DFT results

Calculations on FeNiP in P$\bar{6}$2m ([11$\bar{2}$0]–[0001] shear strain: +1.8%) with DFT-PBEsol yield a net magnetic moment of 0.39 μB/atom.
Calculations on YScMg$_{6}$ in P4/mmm with DFT-r2SCAN yield a net magnetic moment of 0.00 μB/atom.
With r²SCAN+rVV10, we obtain for InMnBa2S5 in Cmc2_1 a net magnetic moment of 0.00 μB/atom.
Calculations on LaYFe2Rh2GeSi3 in P4mm with DFT-PBEsol yield a net magnetic moment of 0.00 μB/atom.